Simulation summary

According to PBEsol, tetragonal Ni₅Pd₃ (I4/mmm) (remark: another spin order may be lower) has a magnetic moment per formula unit of 4.65 μB.
At the PBEsol level, orthorhombic Fe₃NiB₂ (Fmm2) shows a total moment μ_tot of 5.81 μB per formula unit.
At the PBE level, AgF4 (R-3) shows a total magnetic moment of 0.00 μB/formula unit.
According to r²SCAN+rVV10, Bi2InSe4I (R3m) has a magnetic moment of 0.00 μB per formula unit.
According to r2SCAN, trigonal Ti₃NbAl₂ (P3̄m1) (remark: the magnetic order is undecided) has a total spin moment of 0.11 μB/formula unit.
At the TASK level, trigonal CaEr₂S₃ (P3̄m1) (remark: another spin order may be lower) shows a total spin moment of 5.1 μB/formula unit.
According to r2SCAN, tetragonal NbMnNi₆ (P4/mmm) has a net moment of 5.13 μB/formula unit.
At the r2SCAN level, triclinic Y₄MgRh₃O₁₂ (P1̄) shows a magnetic moment of 1.0 μB per formula unit.
At the PBE level, rhombohedral Ni₈Zn₂Al₃Si₃ (R3) shows a magnetic moment per formula unit of 0.00 μB.
At the PBEsol level, orthorhombic K₂PdTe₂ (Immm) shows a net magnetic moment of 0.00 μB per formula unit.
According to r²SCAN+U, orthorhombic nickel dioxide (NiO₂) (Pnnm) has a total magnetic moment per formula unit of 0.00 μ_B.
At the SCAN level, Sr2RuNbO6 (I4122) shows a magnetic moment of 1.0 μB/formula unit.